Computed values

## Cu6TaVS8 (space group P-4m2, no. 115)
r2SCAN results
mean electron mass: 2.10 electron masses

## SrAu3Ge (space group P4/nmm), (100) surface, ending in half a plane of Au over SrAuGe
r2SCAN results
outer atoms move out from slab middle (Au): -0.37 Å

## rhombohedral KHoS2(10-14) on top of monoclinic Ta2O5(100)
r²SCAN+rVV10 results
work of separation: 0.70 J/m²
shortest distance across: 2.34 Å
interface dipole: -0.82 eV

## Ag5RhBr12 (space group C2/m)
r²SCAN+rVV10 results
volume: 26.3 Å³ per atom

## CaLa8S12 (space group Cc, no. 9)
r2SCAN results
electrons per atom (filled shells, La 5d): 1.8
electrons per atom (filled shells, La 4f): 0.2
band centre from the Fermi level (filled shells, La 4f): -3.33 eV
electrons per atom (filled shells, S 3p): 4.7
band centre from the Fermi level (filled shells, S 3p): -4.48 eV

## MnP2O8 (space group C2/c, no. 15), at 600 K
r²SCAN+U results
lattice thermal conductivity: 4.3 W/(m K)
isotopically pure lattice thermal conductivity: 4.3 W/(m K)
lattice thermal conductivity in 100 nm grains: 3.6 W/(m K)
lattice thermal diffusivity: 1.5 mm²/s
isochoric heat capacity: 2.85 MJ/(m³ K)
heat capacity weighted anharmonic linewidth percent of frequency: 2.9

## Zr3Ge (space group I-4, no. 82)
r2SCAN results
energy of formation: -0.58 eV per atom

## Ba6Bi2Te3O18 (space group Immm, no. 71)
r2SCAN results
electrons per atom (filled shells, Te 5s): 0.7
band centre from the valence band top (filled shells, Te 5s): -9.50 eV
electrons per atom (filled shells, Te 5p): 1.3
band centre from the valence band top (filled shells, Te 5p): -5.44 eV
electrons per atom (filled shells, O 2p): 5.2
band centre from the valence band top (filled shells, O 2p): -2.52 eV

## CsBiMn4Te3 (space group Amm2, no. 38), (001) surface
r²SCAN+rVV10 results
surface energy: 0.21 J/m²

## Sc4RhCu2Al (space group R-3m, no. 166)
r2SCAN results
field gradient Vzz (Rh): 1.07 ×10²¹ V/m²
field gradient's asymmetry (Rh): 0.00
field gradient Vzz (Cu): 0.26 ×10²¹ V/m²
field gradient's asymmetry (Cu): 0.00
quadrupole coupling size (Cu): 1.37 MHz
highest NQR line (Cu): 0.687 MHz

## Ca2Hg2SiGe (space group P-6m2)
PET-OMAD-S (machine-learned potential) results
lowest optical phonon at the zone centre (negative if imaginary): -74.83 cm⁻¹

## SrCuGe (space group I41md, no. 109)
r2SCAN results
resistivity times mean free path along worst axis: 20.9 ×10⁻¹⁶ Ω m²